Calculated properties

| compound | symmetry | functional | net magnetic moment of the monolayer [μB per formula unit] | layer thickness d (between outermost atomic centres) [angstrom] | bulk interlayer spacing [angstrom] | shortest interlayer contact [angstrom] |
|---|---|---|---|---|---|---|
| LiCe2Br6 | C2/m | r2SCAN+rVV10 | 3 | 4.20 | 6.26 | 3.50 |